Computed values

Formula	Space group	Theory	Result
MgAg3	I4/mmm	DFT (r2SCAN)	colour CIELAB (L*) 96; colour CIELAB (a*) -6; colour CIELAB (b*) 30; colour CIELAB (C*) 31
Sc<sub>2</sub>Au<sub>2</sub>Sn	P4/mbm, no. 127	DFT (r2SCAN)	colour CIELAB (L*) 81; colour CIELAB (a*) 0.00; colour CIELAB (b*) 1; colour CIELAB (C*) 1
NiIr<sub>3</sub>Ge<sub>4</sub>	Pm, no. 6	DFT (r2SCAN)	colour CIELAB (L*) 73; colour CIELAB (a*) 1; colour CIELAB (b*) 1; colour CIELAB (C*) 1
La<sub>2</sub>Ir<sub>4</sub>AlGe<sub>3</sub>	P-4m2, no. 115	DFT (r2SCAN)	colour CIELAB (L*) 74; colour CIELAB (a*) -2; colour CIELAB (b*) 2; colour CIELAB (C*) 3
AgAl<sub>3</sub>	Pmmn, no. 59	DFT (r2SCAN)	colour CIELAB (L*) 93; colour CIELAB (a*) 0.00; colour CIELAB (b*) -1; colour CIELAB (C*) 1
CaMgAgAu	F-43m, no. 216	DFT (r2SCAN)	colour CIELAB (L*) 94; colour CIELAB (a*) 0.00; colour CIELAB (b*) 4; colour CIELAB (C*) 4
Sc6Ru5Ir	Immm	DFT (r2SCAN)	colour CIELAB (L*) 69; colour CIELAB (a*) -8; colour CIELAB (b*) 0.00; colour CIELAB (C*) 8
Mn<sub>3</sub>Co<sub>4</sub>Ga	I4/mmm, no. 139	DFT (r2SCAN)	colour CIELAB (L*) 77; colour CIELAB (b*) -3